Calculated properties

When VPdPt4 [C2/m] is calculated with MACE-MPA-0 (machine-learned potential), the volume is 15.2 A^3/atom.

When HfTeH2 [R3m] is calculated with DFT (r2SCAN), the volume is 13.8 A^3/atom.